Calculated properties

BaPt5As (P4/mmm) by DFT-r2SCAN → formation energy -0.22 eV atom⁻¹